Computed values

AcFePtO6 (P312)
functional: r²SCAN + SOC
anisotropy constant K: 1.94 MJ/m³
magnetic anisotropy energy (MAE): 1.5 meV per magnetic atom

Pb2MnI6 (P-31m)
functional: r²SCAN + SOC
anisotropy constant K: -0.031 MJ/m³
magnetic anisotropy energy (MAE): -0.069 meV per magnetic atom